Simulation summary

- tetragonal Ge₂ThZn (I4/mmm): r2SCAN meta-GGA optical dielectric constant (real part, 633 nm) 12, imaginary dielectric function ε2(633 nm) 19